DFT results

Q: What does HSE06 + spin-orbit coupling give for antiperovskite Sr3PbO (Pm-3m)?
A: The intrinsic conductivity per unit relaxation time (σ/τ) at room temperature is 0.88 ×10¹⁸ per Ω m s, the intrinsic conductivity per unit relaxation time (σ/τ) at T = 600 K is 3.1 ×10¹⁸ per Ω m s and the intrinsic conductivity per unit relaxation time (σ/τ) at T = 900 K is 5.9 ×10¹⁸ per Ω m s.

Task: estimate the r²SCAN + spin-orbit coupling result for HfGeTe (P4/nmm) (remark: The undoped crystal's own electrons and holes change the coefficient by 10 μV/K or more up to 10²¹ per cm³ at 300 K, up to 10²¹ at 600 K and up to 10²¹ at 900 K, and the second set's often at heavier doping and lower temperature too. Those values, of which some even have their sign reversed, hang on the overlap, and on giving electrons and holes the same relaxation time. r2SCAN can close a real gap. HSE06 gives these bands no gap).
Answer: intrinsic conductivity per unit relaxation time (σ/τ) at room temperature 240 ×10¹⁸ per Ω m s, intrinsic conductivity per unit relaxation time (σ/τ) at T = 600 K 240 ×10¹⁸ per Ω m s and intrinsic conductivity per unit relaxation time (σ/τ) at T = 900 K 230 ×10¹⁸ per Ω m s

Task: estimate the r²SCAN + spin-orbit coupling result for InGaTe$_{3}$ (Cc) (remark: The undoped crystal's own electrons and holes change the coefficient by 10 μV/K or more up to 10¹⁸ per cm³ at 900 K, and the second set's often at heavier doping and lower temperature too. Those values hang on the gap, and on giving electrons and holes the same relaxation time. r2SCAN usually makes a gap too narrow. HSE06 gives these bands a gap of 1.18 eV).
Answer: electrical conductivity per relaxation time σ/τ of the undoped material in its most conductive direction at 600 K 0.0030 ×10¹⁸ per Ω m s, electrical conductivity per relaxation time σ/τ of the undoped material in its most conductive direction at 900 K 0.084 ×10¹⁸ per Ω m s, σ/τ (no doping, second principal direction, T = 600 K) 0.0012 ×10¹⁸ per Ω m s, σ/τ (no doping, second principal direction, T = 900 K) 0.035 ×10¹⁸ per Ω m s, σ/τ (no doping, third principal direction, T = 600 K) 0.00083 ×10¹⁸ per Ω m s and σ/τ (no doping, third principal direction, T = 900 K) 0.025 ×10¹⁸ per Ω m s

Task: estimate the r²SCAN + spin-orbit coupling result for BaAgF$_{5}$ (P-1) (remark: The undoped crystal's own electrons and holes change the coefficient by 10 μV/K or more up to 10¹⁸ per cm³ at 900 K, and the second set's often at heavier doping and lower temperature too. Those values hang on the gap, and on giving electrons and holes the same relaxation time. r2SCAN usually makes a gap too narrow. HSE06 gives these bands a gap of 2.98 eV).
Answer: intrinsic conductivity per unit relaxation time (σ/τ) at T = 900 K 0.0014 ×10¹⁸ per Ω m s

Q: What does r²SCAN + spin-orbit coupling give for Hg$_{2}$GeO$_{4}$ (Fddd) (remark: The undoped crystal's own electrons and holes change the coefficient by 10 μV/K or more up to 10¹⁸ per cm³ at 900 K, and the second set's often at heavier doping and lower temperature too. Those values hang on the gap, and on giving electrons and holes the same relaxation time. r2SCAN usually makes a gap too narrow. HSE06 gives these bands a gap of 2.47 eV)?
A: The intrinsic conductivity per unit relaxation time (σ/τ) at T = 900 K is 0.0012 ×10¹⁸ per Ω m s.